When MgCu2SiS4 (space group I-42m) is calculated with r²SCAN, the maximum thickness-shear-mode (TSM) coupling coefficient k² is 1.8 %, the maximum clamped-film piezoelectric constant e_31,f is 0.31 C m⁻² and the maximum energy harvesting figure of merit is 1.3 GPa. We ran r2SCAN with HSE06 band edges on YNi on Ge(110) (remark: this method failed its lab check) and found that its Schottky barrier height for electrons is 0.54 eV and its Schottky barrier height for holes is 0.12 eV. When scheelite-type zirconium germanate ([100], [001] shear strain component = +2.25%) is calculated with r2SCANh, the computed E_g is 5.56 eV. When a zirconium-for-yttrium substitution in CuYBaTe3 (space group Cmcm) is calculated with r2SCAN+rVV10 with HSE06 band edges (remark: further charges may be stable), the ZPL for capture of a valence-band hole (initial charge state 0) is 0.81 eV, the reorganisation energy λ for hole capture by a centre of charge 0 is 0.18 eV, the peak emission energy E_em for hole capture at charge 0 (if radiative) is 0.64 eV and the full width at half maximum of the emission band at room temperature for hole capture at charge 0 is 0.22 eV. When Ti3SiN (space group Cmcm) is calculated with LDA, the magnetic moment per atom is 0.00 μB per atom. When HgBa2O2Br2 (space group C2/m) (-1.2% strain applied along the [001] axis) is calculated with r2SCAN+D4, the ε_s is 9.3. When electrons in Re4Si7 (space group Cm) is calculated with r2SCAN + spin-orbit coupling (remark: The undoped crystal's own electrons and holes change the coefficient by 10 μV/K or more up to 10²⁰ per cm³ at 300 K, up to 10²⁰ at 600 K and up to 10²⁰ at 900 K, and the second set's often at heavier doping and lower temperature too. Those values, of which some even have their sign reversed, hang on the overlap, and on giving electrons and holes the same relaxation time. HSE06 gives these bands a gap of 0.25 eV), the Seebeck coefficient S at room temperature and doping concentration 1e+18 cm⁻³ is 23 uV/K, the Seebeck coefficient S at room temperature and doping concentration 1e+19 cm⁻³ is 0 uV/K, the Seebeck coefficient S at room temperature and doping concentration 1e+20 cm⁻³ is -95 uV/K and the Seebeck coefficient S at room temperature and doping concentration 1e+21 cm⁻³ is -30 uV/K. When Al2IrRhFe2Ti2 (space group P-4m2) is calculated with r²SCAN, the EFG V_zz (Ti) is 0.82 ×10²¹ V/m², the Ti-site field-gradient asymmetry parameter is 0.96, the magnitude of e²qQ/h at the Ti site is 4.89 MHz, the highest ν_NQR(Ti) is 0.943 MHz, the EFG V_zz (Rh) is 0.38 ×10²¹ V/m² and the Rh-site field-gradient asymmetry parameter is 0.00. We ran SG4 on Na2Li2SrP2 (space group R-3m) and found that its formation energy per atom is -0.63 eV atom⁻¹. We ran r²SCAN on PbHg2TeO6 (space group R-3) and found that its Pb-site field-gradient asymmetry parameter is 0.00, its EFG V_zz (Te) is 0.53 ×10²¹ V/m², its Te-site field-gradient asymmetry parameter is 0.00, its EFG V_zz (O) is 11.0 ×10²¹ V/m² and its O-site field-gradient asymmetry parameter is 0.80. When a barium-for-potassium substitution in KH3Se2O8 (space group P2_1/c) (equilibrated with the crystal's decomposition phases) is calculated with r2SCAN with HSE06 band edges (remark: further charges may be stable), the defect formation enthalpy with the Fermi energy at midgap is 0.90 eV. When a strontium-for-rubidium substitution in Pd3Rb2Se4 (space group Fddd) (at the defect's most favorable μ limit) is calculated with r2SCAN+rVV10 with HSE06 band edges (remark: further charges may be stable), the defect formation enthalpy with the Fermi energy at midgap is 1.25 eV.